DFT results

r2SCAN gives Al₇Hf₃Pd₂ (R3̄m) an ε″ (interband, 3 eV) of 18 and an ε″ (interband, 5 eV) of 10.